According to r²SCAN, NaMo2S4 in C2/m has a mass per unit volume of 4.25 g/cm³, an energy above the convex hull of competing phases of 7 meV per atom, a cohesive energy of 4.47 eV/atom and a DOS at the Fermi level of 0.16 per eV per atom.